{"compound": "W2MoS6", "space_group": "P3m1, #156", "method": "r2SCAN+rVV10", "remark": "without LO-TO splitting", "highest zone-center phonon frequency [cm⁻¹]": 473}
{"compound": "Zn2CdHgS3Se", "space_group": "Pm, #6", "system": "+2.4% biaxial strain parallel to (001)", "method": "DFT-PBEsol", "remark": "without LO-TO splitting", "highest zone-center phonon frequency [cm⁻¹]": 301}